First-principles data

HfTaFe2 [Fm-3m]
functional: DFT-r2SCAN
plasma frequency: 3.91 eV
rms Fermi velocity: 3.85 ×10⁵ m/s
resistivity times mean free path: 13.1 ×10⁻¹⁶ Ω m²

ZnGaF6 [R-3]
functional: DFT-r2SCAN
quadrupole coupling size (Ga): 25.3 MHz
highest NQR line (Ga): 12.7 MHz
field gradient Vzz (F): 17.9 ×10²¹ V/m²
field gradient's asymmetry (F): 0.35